DFT results

Q: What does G₀W₀@HSE06 give for Sr2CdO3 (P-3m1)?
A: The minimum direct energy gap E_g from HSE06-based G₀W₀ is 4.77 eV and the excess of the smallest direct quasiparticle bandgap over the fundamental one in one-shot GW from HSE06 is 0.28 eV.